Calculated properties

ordered Ga$_{0.375}$Al$_{0.625}$As (Cm, no. 8), uniaxial strain ε = +2.25% along [001] | r2SCAN | longest Al bond length in the first coordination shell: 2.483 Å